NaHgCdInTe₄ (I-4), temperature: 600, bands: hse06, carriers: holes, doping: 19 by AMSET without the carriers' screening of phonons (r2SCAN's bands fitted to HSE06's, with spin-orbit coupling) -> AMSET-predicted Seebeck coefficient α at n_h = 10¹⁹ cm⁻³ and T = 600 K 400 uV/K, peak thermoelectric power factor (PF) for holes calculated with AMSET at 600 K 7.4 μW/(cm K²), AMSET best-axis power factor S²σ at optimal hole doping at 600 K 7.6 μW/(cm K²), AMSET peak σS² along the most favorable axis divided by σS² along the least favorable axis at equal p-type doping and 600 K 1.1, maximum p-type thermoelectric figure of merit at 600 K (assumed κ_L) 0.35